[rVV10] fluorite-type SrCl2: unit cell volume = 340.6 Å³, number of formula units Z = 4
[HSE06] BaRaPdO3 (C2/c): unit cell volume = 432.8 Å³, number of atoms in the cell = 24, volume per atom = 18.03 Å³
[r²SCAN] Ba2GeO4 (Pnma): unit cell volume (Z = 4) = 552.4 Å³, volume per atom = 19.73 Å³
[LDA] NiGe (Pmmn): unit cell volume = 49.66 Å³, number of formula units Z = 2
[MACE-MPA-0 (machine-learned potential)] Fe3Co2Ni (P2/m): unit cell volume (Z = 2) = 140.4 Å³
[HSE06] LaAlN2 (P21/c): unit cell volume = 234.4 Å³, number of formula units Z = 4
[MS-PBEl] Cs2NaGaH6 (Fm-3m): unit cell volume = 665.2 Å³, number of atoms in the cell = 40
[r²SCAN+rVV10] Na16Li4H2(CH3)(CN2)8(NH2) (P1): unit cell volume (53 atoms) = 630.7 Å³
[rev-vdW-DF2] CsTbS2 (P63/mmc): unit cell volume (8 atoms) = 229.4 Å³
[LDA] CoNi3Si2 (P21/m): unit cell volume (12 atoms) = 122.9 Å³
[GGA-PBEsol] ZrMoN2 (P-6m2): unit cell volume (Z = 1) = 42.79 Å³, volume per atom = 10.70 Å³
[r²SCAN+rVV10] CaTaNbO6 (Cm): unit cell volume = 244.7 Å³, number of formula units Z = 2
[GGA-PBEsol] Y2GaGe2 (C2/m): unit cell volume (Z = 2) = 208.4 Å³, volume per atom = 20.84 Å³
[PET-OMat-S (machine-learned potential)] ZnSe (Pmmn): unit cell volume = 310.2 Å³, number of formula units Z = 6
[r²SCAN] HfZrTa2Si2 (I4mm): unit cell volume = 215.2 Å³, number of formula units Z = 2
[r²SCAN+U] Nd8Cr7OsO24 (P-1): unit cell volume (Z = 1) = 467.6 Å³, volume per atom = 11.69 Å³
[GGA-PBE] β-SnF2: unit cell volume (12 atoms) = 232.2 Å³
[WC] LaZn (Pm-3m): unit cell volume = 50.31 Å³, number of formula units Z = 1
[HSE06] LaLuIr4B4N2 (Cmmm): unit cell volume (24 atoms) = 295.7 Å³
[r²SCAN+U] CuZn3Fe8O16 (C2): unit cell volume (Z = 4) = 1201 Å³, volume per atom = 10.72 Å³
[r²SCAN+D3(BJ)] 1T-HfSe2 (P-3m1): unit cell volume = 75.24 Å³, number of atoms in the cell = 3, volume per atom = 25.08 Å³
[GGA-PBEsol] MgHg3SeTe3 (P3m1) (remark: doubtful): unit cell volume = 263.3 Å³, number of atoms in the cell = 8, volume per atom = 32.91 Å³
[GGA-PBE] rock-salt YS (Fm-3m): unit cell volume = 168.9 Å³, number of atoms in the cell = 8
[HSE06] YHfTaO6 (P212121): unit cell volume = 448.2 Å³, number of formula units Z = 4